DFT results

YCoGa3Ge (I4mm, #107) was studied in r2SCAN with the coupling to phonons, where its Sommerfeld constant γ from r2SCAN equals 4.86 mJ/(mol K²).